DFT results

Task: estimate the r2SCAN+rVV10 result for La2CN3Cl (Cmmm).
Answer: computed largest energy gap near the Fermi level 2.068 eV and computed ε(lowest unoccupied) − ε(highest occupied) 2.068 eV

Q: What does rSCAN give for SrMg2F6 (P-31m)?
A: The computed largest energy gap near the Fermi level is 7.862 eV and the computed ε(lowest unoccupied) − ε(highest occupied) is 7.862 eV.

Task: estimate the GW (G₀W₀@r2SCAN) result for a neutral vacant O site (Va_{O}) (next to 2 Sn and 2 Zn) in Sn2ZnO3 (Pmmn) (cell size N_atoms = 24).
Answer: computed largest energy gap near the Fermi level 0.952 eV and computed ε(lowest unoccupied) − ε(highest occupied) 0.952 eV